DFT results

Calculations on Y2ZnAl3 [R-3m] with r2SCAN yield a unit cell volume (hexagonal axes, 18 atoms) of 356.2 Å³.
With r2SCAN+rVV10, we obtain for B4 MgSe a unit cell volume (Z = 2) of 104.2 Å³ and a volume per atom of 26.05 Å³.
Calculations on MgTiIrGa [F-43m] with r2SCAN yield a unit cell volume (16 atoms) of 238.6 Å³.
With MACE-MPA-0 (machine-learned potential), we obtain for HfNb [Fd-3m] a unit cell volume (Z = 8) of 323.9 Å³.
With r2SCAN, we obtain for Ca4Sc6O13 [I-43m] a unit cell volume of 824.4 Å³ and a number of formula units Z of 2.
Calculations on K4SbNiO5 [Cm] with PBE+U yield a unit cell volume (Z = 2) of 508.0 Å³.
With r2SCAN+rVV10, we obtain for Cu6Mn13Al5Te24 [C222] a unit cell volume of 2772 Å³, a number of formula units Z of 2 and a volume per atom of 28.87 Å³.
Calculations on Sr2AuSi [Amm2] with PBEsol yield a unit cell volume of 226.6 Å³ and a number of formula units Z of 2.